DFT results

1. tetragonal KMnP (space group No. 129): DFT (r2SCAN) bulk modulus 31 GPa
2. tetragonal Rh8Pd (space group No. 139): DFT (r2SCAN) bulk modulus 270 GPa
3. monoclinic Mg(ClO3)2·2H2O (space group No. 14): r²SCAN+rVV10 bulk modulus 26 GPa
4. hexagonal Sc10Ge3Te3 (space group No. 189): DFT (r2SCAN) bulk modulus 82 GPa